First-principles data

At the r²SCAN+U level, Pu(SeO3)2 (plutonium(IV) selenite) in P2_1/c, #14 shows a local magnetic moment on Pu of 3.58 μB.

According to r2SCAN, PdNi6Fe5 in Cmmm, #65 has a local magnetic moment on Pd of 0.34 μB.

According to r²SCAN+U, AuNiF6 in R-3, #148 has a local magnetic moment on Ni of 1.66 μB and a local magnetic moment on Au of -0.37 μB.

According to r2SCAN, La2CeCuS5 in Cmc21 has a local magnetic moment on Ce of 0.93 μB.

At the r²SCAN+U level, PuNaKCl6 in P-31c, #163 shows a local magnetic moment on Pu of 3.86 μB.

At the r²SCAN+U level, Fe2LaBa2O7 in I4/mmm, #139 shows a local magnetic moment on Fe of 3.74 μB.

According to r²SCAN+U, TaZrCr2O8 in Cmmm, #65 has a local magnetic moment on Cr of 2.22 μB.

According to r2SCAN, Ti3ZnSr4O12 in Im-3m, #229 has a local magnetic moment on Zn of 0.17 μB and a local magnetic moment on Ti of -0.03 μB.

At the r2SCAN level, Zn3CuTi2 in Fmmm, #69 shows a local magnetic moment on Cu of 0.05 μB.

At the r2SCAN level, Na2CuCO7S in P2_1/m, #11 shows a local magnetic moment on Cu of 0.63 μB.

At the r²SCAN+U level, PuSc6O12 in R-3, #148 shows a local magnetic moment on Pu of 2.08 μB.

At the r2SCAN level, Al4Cr2Sc in I4/mmm, #139 shows a local magnetic moment on Sc of 0.07 μB.

At the r2SCAN level, Al3Rh2La in P6/mmm, #191 shows a local magnetic moment on La of 0.07 μB and a local magnetic moment on Rh of 0.11 μB.

At the r2SCAN level, PdAgBa3O6 in R-3c, #167 shows a local magnetic moment on Ag of 0.27 μB, a local magnetic moment on Pd of 0.08 μB and a local magnetic moment on O of 0.11 μB.

According to r²SCAN+U, CoV3P6O24 in P1, #1 has a local magnetic moment on Co of 3.11 μB.

According to r2SCAN, Cr2LiNaN4 in I-4, #82 has a local magnetic moment on N of -0.13 μB.

At the r2SCAN level, Pd6Fe2V in C2/m, #12 shows a local magnetic moment on V of -1.92 μB and a local magnetic moment on Fe of 3.39 μB.

At the r2SCAN level, In2MgBa8 in C2/m, #12 shows a local magnetic moment on Mg of -0.15 μB and a local magnetic moment on In of -0.05 μB.

At the r2SCAN level, IrMgLaO6 in P312, #149 shows a local magnetic moment on Ir of 0.79 μB and a local magnetic moment on O of 0.11 μB.

According to r²SCAN+rVV10, PuLiCl5 in C2/c, #15 has a local magnetic moment on Pu of 3.86 μB.

At the r2SCAN level, Pu2PdRbS4 in Cmcm, #63 shows a local magnetic moment on Pd of -0.33 μB and a local magnetic moment on Pu of 4.60 μB.

At the r2SCAN level, Al3TiHf2 in P6_3/mmc, #194 shows a local magnetic moment on Ti of 0.57 μB.

At the r2SCAN level, Yb2NCl3 in P-1, #2 shows a local magnetic moment on N of 0.17 μB.

At the r²SCAN+U+rVV10 level, TiSrTlBr6 in Cc, #9 shows a local magnetic moment on Ti of 0.88 μB.